DFT results

| Compound | Space group | Case | Method | Remark | Result |
|---|---|---|---|---|---|
| In4BSb5 | R3m | - | DFT-r2SCAN | - | lowest zone-centre optic mode frequency (negative when imaginary) 26.45 cm^-1 |
| C8H20NiO8 | P-1 | - | r²SCAN+rVV10 shifted to the HSE06 gap | - | RI at 589 nm (vibration direction 53° from b) 1.51; refractive index (589 nm, 38° from c) 1.57; RI at 589 nm (vibration direction 43° from b) 1.61 |
| InGeTe3 | P-31m | - | r²SCAN+rVV10 | - | maximum directional lattice thermal conductivity at 300 K from the Boltzmann transport equation with r2SCAN 2.26 W m⁻¹ K⁻¹ |
| Mn-Ni compound Mn7Ni | Pmmm | under biaxial strain of +4.5% in the (001) plane, other dimensions fixed | DFT-PBEsol | doubtful | magnetization M 0.26 μB per atom |
| barium tin telluride Ba5SnTe6 | C2/m | missing tin atom, at the defect's most favorable μ limit | r²SCAN+rVV10 with HSE06 band edges | - | midgap formation energy 0.79 eV |
| molybdenum trisulphide (MoS3) | Imma | under biaxial strain of +1% in the (001) plane | CHGNet 0.3.0 (machine-learned potential) | - | lowest zone-centre optic mode frequency (negative when imaginary) -171.6 cm^-1 |
| Rh-Pt-Pd-Sn compound RhPtPdSn | Pmmm | neutral missing tin atom, 32-atom supercell | DFT-HSE06 | - | electronic DOS in a window of about ±0.4 eV centered on the Fermi energy 0.668 states/eV per atom |
| C2Cl4N3P | Cmcm | under biaxial strain of +0.75% in the (010) plane | r²SCAN+D3(BJ) | - | elastic strain energy 0.132 meV per atom; mean biaxial stress (tension positive) 0.139 GPa |
| barium titanium oxide Ba2Ti2O5 | Pmmm | - | r²SCAN+U | - | real part of the dielectric function at 633 nm 3.7; imaginary part of the dielectric constant at a wavelength of 633 nm 0.88 |
| magnesium manganese telluride MgMnTe2 | P-4m2 | - | r²SCAN+rVV10 | - | mean vibrational wavenumber of the Mg sublattice 229 cm^-1; mean vibrational wavenumber of the Mn sublattice 155 cm^-1; mean vibrational wavenumber of the Te sublattice 96 cm^-1 |
| lead bismuth copper telluride PbBiCuTe3 | Pnma | - | DFT-HSE06 | - | theoretical minimum direct band gap 0.90 eV; bandgap calculated with spin–orbit coupling (SOC) 0.31 eV; ρ 7.76 g/cm³; formation energy with respect to competing phases 47 meV per atom |
| ordered In0.5Ga1.5O3 | Cm | p-type carriers | r²SCAN + SOC | - | Seebeck coefficient S at T = 600 K and doping concentration 1e+18 cm⁻³ 772 μV K⁻¹; Seebeck coefficient S at T = 600 K and doping concentration 1e+19 cm⁻³ 574 μV K⁻¹; Seebeck coefficient S at T = 600 K and doping concentration 1e+20 cm⁻³ 375 μV K⁻¹; Seebeck coefficient S at T = 600 K and doping concentration 1e+21 cm⁻³ 180 μV K⁻¹ |
| thallium manganese chromium sulfide Tl3Mn2CrS6 | C2/m | - | DFT-r2SCAN | - | Cr quadrupolar coupling constant C_Q (absolute value) 2.19 MHz; maximum chromium nuclear quadrupole resonance (NQR) frequency 1.10 MHz |
| Ru-Ga compound RuGa3 | P4_2/mnm | - | DFT-r2SCAN | - | Ru RMS displacement per axis at 0 K 0.031 Å; Ga RMS displacement per axis at 0 K 0.044 Å |
| Ni-Ru compound Ni5Ru | Cmmm | - | DFT-r2SCAN | - | Ru-site V_zz 0.28 ×10²¹ V/m²; η_Q(Ru) 0.82; Ru quadrupolar coupling constant C_Q (absolute value) 3.11 MHz; maximum ruthenium nuclear quadrupole resonance (NQR) frequency 0.846 MHz |
| C30H28N2O14Zn3 | P-1 | - | r²SCAN+rVV10 | - | C11 45.9 GPa; C12 14.6 GPa; C13 30.4 GPa; C22 21.5 GPa; C23 19.4 GPa; C33 72.3 GPa |
| Ti(0001) (P6_3/mmc) on top of BAs(111)A (F-43m), lattice match 2 | - | - | r²SCAN+rVV10 | - | minimum interfacial distance 2.15 Å; interface dipole 0.833 eV |
| strontium gold zinc germanide Sr2AuZn4Ge3 | P-4m2 | - | DFT-r2SCAN | - | reflectivity (450 nm) 53 %; reflectivity (550 nm) 50 %; reflectivity (633 nm) 46 %; reflectivity (650 nm) 44 % |
| Fe6GaSi | P-6m2 | - | SevenNet-l3i5 (machine-learned potential) | - | B_0 130 GPa |
| Mo2CoAl9 | P1 | neutral Al-on-Mo antisite (next to 9 Al and 3 Co), 36-atom cell | PBEsol+DMFT | - | largest long-lived d-shell local moment in the paramagnetic state 0.308 μB; highest instantaneous on-site magnetic moment of the d electrons 1.758 μB |
| Hf-Au-Zn compound Hf4AuZn3 | Pmm2 | - | DFT-r2SCAN | - | CIE 1976 lightness 73; CIELAB a* 4; colour coordinate b* 5; chroma C* 6 |
| gadolinium ruthenium germanide Gd2Ru3Ge5 | Ibam | - | DFT-r2SCAN | - | ρλ product along the least favorable axis 207 ×10⁻¹⁶ Ω m² |
| scheelite-type sodium periodate | - | wavelength: 248, thickness: 2000, diameter: 80, bias: 5, gap: HSE06, bands: semilocal | HSE06, with r²SCAN's spin-orbit correction | - | theoretical photodiode band gap 3.87 eV |
| InAlB2O6 | R-3 | - | DFT-HSE06 | - | theoretical minimum direct band gap 6.06 eV |
| Cu3TaTe4 | P-43m | interstitial H | r²SCAN+rVV10 with HSE06 band edges | - | trap level E_t − E_v (+1/0) 0.52 eV; trap depth E_c − E_t (+1/0) 1.19 eV; trap level E_t − E_v (0/-1) 0.90 eV; trap depth E_c − E_t (0/-1) 0.82 eV |
| Cd2OSe | Pnma | - | DFT-HSE06 | - | theoretical minimum direct band gap 0.41 eV; bandgap calculated with spin–orbit coupling (SOC) 0.41 eV; theoretical direct band gap with SOC 0.41 eV |
| rubidium zinc hydride Rb2ZnH4 | Pnma | zinc-site aluminum, chemical potentials set by the host's decomposition products | r²SCAN with HSE06 band edges | - | defect formation energy at the valence band maximum (q = +1) -2.78 eV; defect formation energy at the valence band maximum (q = 0) 1.22 eV; defect formation energy at the valence band maximum (q = -1) 5.63 eV |
| Ba6As3Br2Cl | P-3m1 | - | r²SCAN+rVV10 shifted to the HSE06 gap | - | long-wavelength index of refraction 2.37; electronic part of the relative permittivity (ε_el) 5.63; refractive index n (λ = 589 nm) 2.73; static electronic birefringence 0.019; birefringence (λ = 589 nm) 0.001; lowest photon energy with direct absorption coefficient α_dir ≥ 1 μm⁻¹ 1.78 eV |
| chalcopyrite beryllium silicon nitride | I-42d | - | DFT-r2SCAN | - | total (electronic + ionic) dielectric constant 8.3 |
| Cu2CaSiS2Se2 | Fmm2 | - | DFT-HSE06 | - | volume per atom 21.4 Å³/atom |
| bismuth manganite (BiMnO3) | C2/c | - | BEEF-vdW | the same as without the splitting, since it is a metal in BEEF-vdW | maximum phonon frequency at Γ with the non-analytical term correction 503 cm^-1 |
| potassium indium selenide KInSe2 | C2/c | - | r²SCAN+rVV10 | - | modulus of rigidity (G) 8.4 GPa; Young's modulus E 22.6 GPa; lateral contraction ratio ν 0.34; ρ 4.14 g/cm³; bulk modulus under hydrostatic loading 21.5 GPa; universal anisotropy index A^U 3.1 |